At the DFT-r2SCAN level, As$_3$Be$_3$La (space group P$\bar{3}$1m) shows a net moment per formula unit of 0.00 μB.
According to DFT-r2SCAN, Ac$_2$CaS$_4$ (space group I$\bar{4}$2d) has a net moment per formula unit of 0.00 μB.
According to rMS-RPBEl, cubic SrVO3 (space group Pm-3m) has a net moment per formula unit of 1.00 μB.
According to DFT-PBE, Cr$_2$CuSe$_4$ (space group Fd$\bar{3}$m) has a net moment per formula unit of 5.17 μB.
At the r²SCAN+rVV10 level, AsAuCa (space group P6$_3$/mmc) shows a net moment per formula unit of 0.00 μB.
According to r²SCAN+rVV10, GeMg$_2$P$_4$Sn (space group I$\bar{4}$) has a net moment per formula unit of 0.00 μB.
At the PBEsol+SOC level, Fe5Ir (space group C2/m) (remark: another spin order may be lower) shows a net moment per formula unit of 13.31 μB.
At the DFT-PBEsol level, Co$_5$Mn$_3$Pd$_2$ (space group P3m1) (remark: another spin order may be lower) shows a net moment per formula unit of 5.51 μB.